DFT-HSE06 run on amorphous Si78Al8La8Ti6 oxide (remark: a learned potential made the glass) finished: theoretical band gap including tail states = 4.984 eV
DFT-HSE06 run on amorphous 71.8SiO₂–28.2Ta₂O₅ (mol%) (remark: a learned potential made the glass) finished: theoretical band gap including tail states = 5.300 eV